DFT results

DFT-r2SCAN gives Y₂Rh₃Ir₂B₄ (Fmmm) a N_4d(E_F) of Y in states/(eV·Y atom) of 0.72, a N_4d(E_F) of Rh in states/(eV·Rh atom) of 0.34, a N_5d(E_F) of Ir in states/(eV·Ir atom) of 0.19 and a N_2p(E_F) of B in states/(eV·B atom) of 0.17.
r²SCAN+rVV10 predicts that Ca3BiP (Pnma) has a percent change in lattice parameter a per 1% change in volume of 0.30, a Δb/b (%) per 1% ΔV/V of 0.32 and a Δc/c_0 in percent at a ΔV/V_0 of 1% of 0.38.
DFT-HSE06 predicts that the (11-20) surface of Hf2TiVN4 (R-3m) (4.6 Å film) has a calculated bandgap energy of 0.0 eV.
r²SCAN+U shifted to the HSE06 gap gives LaMgFe₂O₆ (P1) a calculated optical absorption onset relative to E_g of 0.04 eV, a photon energy at which the direct absorption coefficient reaches 10 μm⁻¹ of 0.74 eV, an α_direct at λ = 589 nm of 17 per μm and a maximum theoretical PV efficiency for a 0.5-micrometer-thick absorber (direct absorption only) of 22.3 %.
OFR2 gives a neutral Ca-on-Sn antisite in Ba4CaSn3O12 (Im-3m) (40-atom cell) a density of electronic states g(E) within roughly 0.4 eV on either side of the Fermi level of 0.826 states/eV per atom.
DFT-r2SCAN gives BaLaCu₂Si₂ (P-3m1) an unscreened Drude plasma energy of 3.34 eV, a minimum unscreened plasma energy over polarizations of 1.01 eV, a ħω of the lowest plasmon of 11.84 eV, a −Re(ε)/Im(ε) at a wavelength of 633 nm of 0.31, a solar-weighted absorptance of an optically thick sample of 48 % and a fraction of daylight transmitted by a 10-nm-thick film of 53 %.
LAK predicts that InMn₂Rh₃ (P4/mmm) (+1.6% strain applied along the [001] axis) has a net spin moment of 1.5 μ_B/atom.
DFT-r2SCAN predicts that the (0001) facet of Ba₂MgB₆O₁₂ (R-3) (top layer Ba, then B₃O₆) has a filled surface-state position with respect to the VB maximum of 0.18 eV and a tensile surface stress τ averaged over in-plane directions of 0.3 N/m.
DFT-r2SCAN gives InSe₂O₅F (C222₁) an average volume of indium atoms by Bader partitioning of 11.6 Å³, an average volume of selenium atoms by Bader partitioning of 15.5 Å³, an average volume of oxygen atoms by Bader partitioning of 14.8 Å³ and an average volume of fluorine atoms by Bader partitioning of 15.9 Å³.
r²SCAN+rVV10 predicts that K₂Mn₂C₁₂O₁₂·2H₂O (P2₁/c) has a V/N of 11 Å^3/atom.
DFT-r2SCAN gives N on O's site next to a vacancy of O in rhombohedral LaAlO3 (R-3c) (remark: N_O–v_O(+5) may not be converged) an E_b for (N_O-V_O)••••• from N_O••• + V_O•• (positive if bound) of -0.54 eV.
r²SCANh gives Sn4As3 (R-3m) (remark: the same as without the splitting, since it is a metal in r²SCANh) a frequency of the highest optical mode at Γ with LO–TO splitting of 178 cm⁻¹.
r²SCAN+rVV10 predicts that KBiHg₂Br₈ (P-1) has a calculated smallest valence-to-conduction band separation at the same k-point of 2.55 eV and a calculated band-gap energy (incl. SOC) of 2.30 eV.
DFT-r2SCAN gives the (101) facet of La₁₀S₁₉ (P4₂/n) (top layer S (out of LaS), then a half layer of S, La (out of LaS) and LaS) a specific surface energy of 0.7 J m⁻².
DFT-PBEsol predicts that YCuGe (P63mc) has a lowest Γ-point phonon frequency excluding acoustic modes (imaginary reported as negative) of 89.05 cm⁻¹.
r²SCAN+rVV10 predicts that amorphous SiCN:H (46 at.% Si, 25 at.% C, 19 at.% N and 10 at.% H, mass density 2.580 g cm⁻³) (remark: a learned potential made the glass; this method failed its lab check; its conductivities tend to be low) has an Allen-Feldman thermal conductivity at 600 K of 1.30 W/(m·K).